First-principles data

| Compound | Space group | Case | experimental value | Theory | Result |
|---|---|---|---|---|---|
| TaRuCoPt | Pmmm | Rh_Co, 1 in 8 | - | DFT (LDA) | density of states within about 0.4 eV of the Fermi level 0.777 states/eV per atom |
| VAgAl2 | P4/mmm | - | - | DFT (r2SCAN) | density of states within about 0.4 eV of the Fermi level 0.410 states/eV per atom |
| Ti3Mo2Ni | P4/mmm | - | - | r2SCAN+rVV10 | density of states within about 0.4 eV of the Fermi level 1.043 states/eV per atom |
| Hf2Zr5TaON7 | P1 | close pair | - | DFT (PBEsol) | density of states within about 0.4 eV of the Fermi level 0.309 states/eV per atom |
| HfMoSn2S8 | C2/m | +1.6% biaxial strain in the (001) plane, other dimensions held | - | DFT (PBEsol) | density of states within about 0.4 eV of the Fermi level 0.461 states/eV per atom; energy relative to the unstrained cell 2.983 meV/atom; mean in-plane stress, positive in tension 1.396 GPa |
| MoNiB2 | P21/m | neutral H_i, 32-atom cell | - | hybrid DFT (HSE06) | density of states within about 0.4 eV of the Fermi level 0.193 states/eV per atom |
| Y3InSc4Te4 | I4mm | - | - | r2SCAN+rVV10 | density of states within about 0.4 eV of the Fermi level 0.847 states/eV per atom |
| YScB4 | Pmmm | 1 + 1 superlattice | - | LDA+SOC | density of states within about 0.4 eV of the Fermi level 0.333 states/eV per atom |
| V2NiPt2Pd | Pmm2 | - | - | hybrid DFT (HSE06) | density of states within about 0.4 eV of the Fermi level 0.546 states/eV per atom; highest zone-centre vibration of the computed cell 270.9 cm⁻¹; energy of mixing from V2Pt3Pd and V2Ni3Pd in the Pmm2 structure -20.68 meV/atom |
| VZrCN | R-3m | - | - | v2-sregTM | density of states within about 0.4 eV of the Fermi level 0.486 states/eV per atom |
| B7N3As2Sb2 | R3m | - | - | DFT (r2SCAN) | density of states within about 0.4 eV of the Fermi level 0.094 states/eV per atom |
| Ti5Al2C3 | R-3m | N_C (site 2 of 2), 11.1% N | - | DFT (PBEsol) | density of states within about 0.4 eV of the Fermi level 0.346 states/eV per atom |
| Ge4Si5C3 | P3m1 | Bi_Ge (site 1 of 4), 1 in 12 | - | hybrid DFT (HSE06) | density of states within about 0.4 eV of the Fermi level 0.075 states/eV per atom |
| ZrV3Mo2N6 | P3m1 | neutral Va_V (site 2 of 3), 48-atom cell | - | hybrid DFT (HSE06) | density of states within about 0.4 eV of the Fermi level 0.369 states/eV per atom |
| L10 MnPd | P4/mmm | -0.75% uniaxial strain along [110] | unstrained MnPd (CuAuI type, P4/mmm): ordered moment = 4.4 μB (for Mn, 298 K, neutron diffraction) | hybrid DFT (HSE06) | density of states within about 0.4 eV of the Fermi level 0.318 states/eV per atom; highest zone-centre vibration of the computed cell 208.8 cm⁻¹; largest spin moment on one atom 4.521 μB; energy relative to the unstrained cell 0.395 meV/atom; uniaxial stress, positive in tension -1.164 GPa |
| B2 TiRu | Pm-3m | - | - | PBEsol+SOC | density of states within about 0.4 eV of the Fermi level 0.299 states/eV per atom |